DFT results

r²SCAN+DMFT at 600 K predicts that Ni1 O3 Pd1 (space group No. 65) (double counting: following, bands: r2scan, kelvin: 600) has a magnetic-ion character at the poorer band edge in DMFT, set to 0 if gapless or if a wide band determines the gap of 0.00 %. DFT-r2SCAN predicts that Al4 Mg2 O18 Si5 (space group No. 1) has a heat of formation of -3.12 eV/atom. As measured, Al4 Mg2 O18 Si5 (cordierite, Cccm) has a formation enthalpy of -9158.7 kJ/mol (298.15 K). DFT (LDA) gives C<sub>4</sub>H<sub>4</sub>GaI<sub>3</sub>N<sub>2</sub> (space group No. 2) a theoretical minimum vertical band gap of 2.115 eV. DFT-r2SCAN predicts that Eu1 Gd2 Te4 (space group No. 62) (remark: the magnetic order is undecided) has a maximum local magnetic moment of 7.02 μ_B, a saturation magnetization of 0.00 T and a FM stabilisation energy against the most favourable competing order of -1 meV per magnetic atom.